Compound & Space group & System & Theory & Result \\
\hline
Cr$_3$TeSe$_2$ & Cmcm & - & PBEsol+DMFT at 600 K with a fixed double counting & relative DMFT spectral weight of the magnetic ions at the poorer gap edge (taken as 0 for no gap or a gap set by a wide band) 0.00 %; mean persistent Cr moment (DMFT) 4.02 μ_B \\
LaCu$_2$In$_5$ & Immm & - & r2SCAN & V$_{zz}$ at the La nucleus 4.41 ×10²¹ V/m²; quadrupole asymmetry parameter for lanthanum 0.81; magnitude of the La quadrupole coupling constant 22.0 MHz; highest La NQR frequency 4.38 MHz; V$_{zz}$ at the Cu nucleus 0.84 ×10²¹ V/m²; quadrupole asymmetry parameter for copper 0.46 \\
Li4RuPdGa2 & P-4m2 & - & r2SCAN & unscreened plasma energy of the conduction electrons 5.01 eV; smallest principal Drude plasma energy ħω_p 4.58 eV; lowest plasmon energy ħω_pl 13.83 eV; plasmonic FOM (−Re ε/Im ε) at 633 nm 0.72; solar absorptance α$_s$ (opaque) 31 %; daylight transmittance of a 10 nm film 30 % \\
Ta$_5$WAs$_2$ & Immm & - & r2SCAN & average interband ε₂ between 800 and 2500 nm 34 \\
Ba3NbAs4 & Pnma & - & r2SCAN+rVV10 & Ba 5d PDOS at E$_F$ (states/eV/Ba atom) 0.057; Nb 4d PDOS at E$_F$ (states/eV/Nb atom) 0.28; As 4s PDOS at E$_F$ (states/eV/As atom) 0.013; As 4p PDOS at E$_F$ (states/eV/As atom) 0.13 \\
Ta2Ge & Pnma & - & r2SCAN & elongation of the Wulff shape 1.03; equilibrium morphology flatness 1; area fraction of the dominant facet family in the Wulff shape 38.6 %; weighted surface energy of the Wulff shape 2.20 J/m^2; formation energy of a 5 nm nanoparticle -0.087 eV atom⁻¹; sphericity Ψ of the equilibrium particle shape 0.94 \\
CuAlSn$_2$O$_6$ & R3 & - & r2SCAN & formation energy -1.84 eV atom⁻¹ \\
zinc-blende CdTe & F-43m & interstitial H & r2SCAN, against HSE06's band edges & donor depth below E$_c$ 0.28 eV; deepest defect transition level, from the nearer of the VBM and CBM 0.28 eV; acceptor energy level E$_A$ measured from the top of the valence band 1.24 eV; defect formation energy of interstitial hydrogen in the +1 charge state for E$_F$ at the top of the valence band 0.99 eV \\